Task: estimate the r2SCAN+rVV10 result for orthorhombic CsCuZrSe₃ (cesium copper zirconium selenide) in #63.
Answer: cell volume V 633.8 Å³ and number of atoms in the cell 24

Task: estimate the DFT-PBE result for cubic Ca₂CrReO₆ (calcium chromium rhenium oxide) in #225 (remark: doubtful).
Answer: cell volume V (Z = 4) 465.0 Å³

Q: What does SG4 give for Ti15Ru in Pm-3m?
A: The cell volume V (Z = 1) is 261.4 Å³ and the volume per atom is 16.34 Å³.

Task: estimate the HISS+SOC result for rhombohedral TiNb₂B₆ (titanium niobium boride) in #166.
Answer: cell volume V (hexagonal axes) 237.3 Å³ and number of atoms in the cell 27